rhombohedral Ti5V6O16 (space group R-3m, rhombohedral) by r2SCAN+U -> bulk modulus K 167 GPa